formula, space group, theory, remark, result
Y8SiAs4S3, "R-3m, no. 166", r2SCAN meta-GGA, -, unscreened plasma energy of free electrons 3.70 eV; lowest plasmon 16.55 eV; sunlight absorbed by an opaque piece 64 %; daylight through a 10 nm film 54 %; width of hyperbolic range 0.00 eV; mean interband ε2 from 800 to 2500 nm 3.9
HfSiO4 (101) covered by hexagonal La (0001), -, r²SCAN+rVV10, this method failed a lab check: work of separation, work of separation 1.74 J/m²